Simulation summary

PET-MAD, harmonic, at constant volume, on a structure that the potential relaxed and DFT didn't predicts that AgAu<sub>2</sub>BiO (space group P1) has a MLIP harmonic C<sub>V</sub>(298 K) of 117.0 J/(mol K). r2SCAN meta-GGA predicts that HfZnGa (space group C2/m) has an energy above the ground-state hull of 17 meV per atom, a cohesive energy of the solid of 4.00 eV atom⁻¹, a total DOS at the Fermi energy of 0.32 per eV per atom, a band value of the electronic specific heat coefficient of 2.25 mJ/(mol K²), a density ρ of 10.47 g/cm3 and a ΔE<sub>f</sub> with SOC of -0.440 eV atom⁻¹. r²SCAN+rVV10 predicts that amorphous 70.8SiO<sub>2</sub>·12.4B<sub>2</sub>O<sub>3</sub>·16.9ZnO (remark: a learned potential made the glass) has a phonon entropy at 300 K of 1.82 k_B per atom and a ZPE of 105 meV per atom. PBEsol+DMFT predicts that V<sub>4</sub>CP<sub>2</sub>N (space group P-3m1) has an electronic heat capacity coefficient of 14.432 mJ/(mol K²). PBEsol+DMFT predicts that Y2Ni2Cu3 (space group C2/m) has an electronic heat capacity coefficient of 10.269 mJ/(mol K²). r2SCAN meta-GGA gives YbZn<sub>2</sub>P<sub>2</sub> (space group P-3m1) a vib. entropy (50 K) of 18.5 J/(mol K), a vib. entropy (100 K) of 57.0 J/(mol K), a vib. entropy (200 K) of 121.0 J/(mol K), a vib. entropy (298 K) of 165.5 J/(mol K), a vib. entropy (600 K) of 249.0 J/(mol K) and a vib. entropy (1000 K) of 312.0 J/(mol K). PBEsol+DMFT gives Pb3Nb2SnO9 (space group P-3m1) an electronic heat capacity coefficient of 23.08 mJ/(mol K²). DFT (PBEsol) gives InPS (space group P2<sub>1</sub>/m) a lowest ω<sub>opt</sub>(Γ) (< 0 if imaginary) of 46.70 cm⁻¹, a mean linear thermal expansivity at 300 K of 13.81 ppm/°C, a heat-capacity-weighted average of the mode Grüneisen parameters at 300 K of 1.416, a constant-pressure heat capacity at 300 K of 70.35 J/(mol K) and an entropy (298.15 K) of 96.03 J/(mol K). PBEsol+DMFT predicts that Mo<sub>5</sub>W<sub>4</sub>Al (space group P4/mmm) has an electronic heat capacity coefficient of 18.69 mJ/(mol K²). PBEsol+DMFT gives Ta3WFe2 (space group P4/mmm) an electronic heat capacity coefficient of 21.660 mJ/(mol K²). r2SCAN meta-GGA predicts that lanthanum orthovanadate (LaVO<sub>4</sub>) (space group Pban) has a lowest ω<sub>opt</sub>(Γ) (< 0 if imaginary) of 93.20 cm⁻¹, a constant-pressure heat capacity at 300 K of 114.18 J/(mol K) and an entropy (298.15 K) of 122.04 J/(mol K). r²SCAN, harmonic, at constant volume gives K<sub>2</sub>PtAs<sub>2</sub> (space group Cmcm) a r2SCAN harmonic phonon heat capacity at 298 K of 120.5 J/(mol K). r2SCAN meta-GGA gives lutetium dititanate (Lu<sub>2</sub>Ti<sub>2</sub>O<sub>7</sub>) (space group C2/m) a vib. entropy (50 K) of 18 J/(mol K), a vib. entropy (100 K) of 62 J/(mol K), a vib. entropy (200 K) of 151 J/(mol K), a vib. entropy (298 K) of 226 J/(mol K), a vib. entropy (600 K) of 389 J/(mol K) and a vib. entropy (1000 K) of 522 J/(mol K). PBEsol+DMFT gives the (11-20) CoPt<sub>2</sub>Cu<sub>2</sub> surface (space group R3m) (4.0 Å thick) an electronic heat capacity coefficient of 92.35 mJ/(mol K²). PBEsol+DMFT gives B2 VRu (space group Pm-3m) an electronic heat capacity coefficient of 10.050 mJ/(mol K²). PBEsol+DMFT gives Ni<sub>8</sub>Sn (space group I4/mmm) (biaxial ε<sub>∥</sub> = +3%, (001) plane) an electronic heat capacity coefficient of 82.089 mJ/(mol K²). PBEsol+DMFT predicts that Nb<sub>5</sub>Mn (space group P4/mmm) has an electronic heat capacity coefficient of 16.314 mJ/(mol K²). PET-OMAD-S (machine-learned potential) gives FeCoAl<sub>2</sub> (space group Fm-3m) a lowest ω<sub>opt</sub>(Γ) (< 0 if imaginary) of 245.4 cm⁻¹, a mean linear thermal expansivity at 300 K of 9.542 ppm/°C, a heat-capacity-weighted average of the mode Grüneisen parameters at 300 K of 1.675, a constant-pressure heat capacity at 300 K of 86.88 J/(mol K) and an entropy (298.15 K) of 84.24 J/(mol K). r2SCAN meta-GGA gives GdBiO<sub>4</sub> (space group C2/c) a vib. entropy (50 K) of 11.4 J/(mol K), a vib. entropy (100 K) of 38.4 J/(mol K), a vib. entropy (200 K) of 91.8 J/(mol K), a vib. entropy (298 K) of 135.6 J/(mol K), a vib. entropy (600 K) of 228.6 J/(mol K) and a vib. entropy (1000 K) of 301.8 J/(mol K). r2SCAN meta-GGA gives TiNbVAl (space group F-43m) an energy above the ground-state hull of 34 meV per atom, a cohesive energy of the solid of 5.13 eV atom⁻¹, a total DOS at the Fermi energy of 0.33 per eV per atom, a band value of the electronic specific heat coefficient of 3.08 mJ/(mol K²) and a density ρ of 5.59 g/cm3. As measured, TiNbVAl (bcc, Im-3m) has a density of 5.5 g/cm³. r2SCAN meta-GGA gives La<sub>2</sub>Pd<sub>4</sub>Zn<sub>3</sub>Al (space group P-4m2) an energy above the ground-state hull of 37 meV per atom, a cohesive energy of the solid of 3.95 eV atom⁻¹, a total DOS at the Fermi energy of 0.52 per eV per atom, a band value of the electronic specific heat coefficient of 12.2 mJ/(mol K²) and a density ρ of 7.94 g/cm3. DFT (PBEsol) gives La4Sb3As (space group Pm-3m) a mean linear thermal expansivity at 300 K of 10.72 ppm/°C, a heat-capacity-weighted average of the mode Grüneisen parameters at 300 K of 1.547, a constant-pressure heat capacity at 300 K of 197.52 J/(mol K) and an entropy (298.15 K) of 339.84 J/(mol K). r2SCAN meta-GGA predicts that DyCoGe (space group Pnma) has an energy above the ground-state hull of 17 meV per atom, a total DOS at the Fermi energy of 0.45 per eV per atom, a band value of the electronic specific heat coefficient of 3.18 mJ/(mol K²), a density ρ of 9.22 g/cm3 and a total moment (4f moments not included) of 0.00 μB per formula unit. r²SCAN, harmonic gives ZnAlON (space group Pmc2<sub>1</sub>) an edge wavenumber ratio ν<sub>high</sub>/ν<sub>low</sub> for the first gap in the r2SCAN lattice vibration spectrum (1 in the absence of a gap) of 1.02, a ZPVE (r²SCAN) of 79.1 meV per atom and a lattice vibrational entropy (r2SCAN, T = 298 K) of 64.4 J/(mol K). r2SCAN meta-GGA gives Y5Ru4Rh (space group P4/mmm) an energy above the ground-state hull of 22 meV per atom, a cohesive energy of the solid of 5.54 eV atom⁻¹, a total DOS at the Fermi energy of 0.53 per eV per atom, a band value of the electronic specific heat coefficient of 12.4 mJ/(mol K²) and a density ρ of 8.07 g/cm3. PBEsol+DMFT gives ordered TiS<sub>1.5</sub>Te<sub>0.25</sub>Se<sub>0.25</sub> (space group Cm) an electronic heat capacity coefficient of 1.221 mJ/(mol K²). r²SCAN+rVV10 gives strontium selenogallate (SrGa<sub>2</sub>Se<sub>4</sub>) (space group Cccm) an average atomic volume at 300 K of 26.90 Å^3/atom, a density ρ at T = 300 K of 4.79 g/cm3, a bulk modulus without zero-point or thermal effects of 35 GPa, a bulk modulus of elasticity at 0 K of 34 GPa, a bulk modulus of elasticity at 300 K of 33 GPa and a Cp at 300 K of 168.0 J/(mol K). PBEsol+DMFT predicts that Ta2Hf2Ru (space group I4/mmm) has an electronic heat capacity coefficient of 12.900 mJ/(mol K²). r2SCAN meta-GGA gives BeCdGe<sub>2</sub>P<sub>4</sub> (space group I-4) a mean linear thermal expansivity at 300 K of 5.352 ppm/°C, a heat-capacity-weighted average of the mode Grüneisen parameters at 300 K of 0.743, a constant-pressure heat capacity at 300 K of 169.92 J/(mol K) and an entropy (298.15 K) of 197.12 J/(mol K). r²SCAN+rVV10 predicts that Sn<sub>4</sub>SbTe<sub>2</sub>S (space group P2/m) has an energy above the ground-state hull of 68 meV per atom, a cohesive energy of the solid of 3.30 eV atom⁻¹, a total DOS at the Fermi energy of 0.38 per eV per atom, a band value of the electronic specific heat coefficient of 7.20 mJ/(mol K²), a density ρ of 6.40 g/cm3 and a ΔE<sub>f</sub> with SOC of -0.198 eV atom⁻¹. r2SCAN meta-GGA gives PdGa<sub>5</sub> (space group I4/mcm) an energy above the ground-state hull of 12 meV per atom, a cohesive energy of the solid of 3.27 eV atom⁻¹, a total DOS at the Fermi energy of 0.20 per eV per atom, a band value of the electronic specific heat coefficient of 2.76 mJ/(mol K²) and a density ρ of 7.36 g/cm3. r2SCAN meta-GGA gives PdPt14Zn (space group Amm2) an energy above the ground-state hull of 37 meV per atom, a cohesive energy of the solid of 5.39 eV atom⁻¹, a total DOS at the Fermi energy of 1.54 per eV per atom, a band value of the electronic specific heat coefficient of 57.9 mJ/(mol K²), a density ρ of 19.84 g/cm3 and a ΔE<sub>f</sub> with SOC of -0.074 eV atom⁻¹.